DFT results

Formula & Symmetry & System & Theory & Remark & Result \\
\hline
Ge2 Rh1 Sr1 & Cmcm, No. 63 & - & r2SCAN meta-GGA & - & volume 21.1 Å³/atom \\
C1 N1 Rb1 & Pmmn, No. 59 & - & HSE06+BSE & - & binding energy of the lowest direct exciton 3.328 eV; energy of the lowest bright exciton 3.814 eV; refractive index at 589 nm with excitons 1.538 \\
K1 Nb1 S6 & Cc, No. 9 & - & r2SCAN meta-GGA & - & electrons per atom (filled shells, K 3p) 6.0; band centre from the valence band top (filled shells, K 3p) -13.38 eV; electrons per atom (filled shells, Nb 4d) 3.9; electrons per atom (filled shells, S 3p) 4.3; band centre from the valence band top (filled shells, S 3p) -3.32 eV \\
Au1 Ba1 P1 & P6_3/mmc, No. 194 & - & r²SCAN+rVV10 & - & shear modulus 39.3 GPa; Young's modulus 98.8 GPa; Poisson ratio 0.26; density 7.98 g/cm³; hydrostatic bulk modulus 66.6 GPa; universal anisotropy index 0.17 \\
Ge2 Ir1 La3 Sn3 & P-62m, No. 189 & - & r2SCAN meta-GGA & - & resistivity times mean free path along worst axis 32.3 ×10⁻¹⁶ Ω m² \\
Al2 As1 Ga1 P2 & I-4m2, No. 119 & under uniaxial strain of +4.5% in the [110] direction & rSCAN & - & volume 21.6 Å³/atom \\
Ba1 Ni1 O2 & Cmcm, No. 63 & p-type transport & r²SCAN+U + SOC & - & highest power factor over relaxation time (300 K) 16 ×10¹⁰ W/(m K² s); highest power factor over relaxation time (600 K) 32 ×10¹⁰ W/(m K² s); highest power factor over relaxation time (900 K) 41 ×10¹⁰ W/(m K² s) \\
Pa1 Se4 Tb1 & C2/m, No. 12 & - & r²SCAN+rVV10 shifted to the HSE06 gap & 4f levels left out & theoretical onset above band gap 0.35 eV; onset of direct absorption at 10 per μm 2.74 eV; direct absorption at 589 nm 0.061 per μm; efficiency of an ideal solar cell 0.5 μm thick by direct absorption 15.2 % \\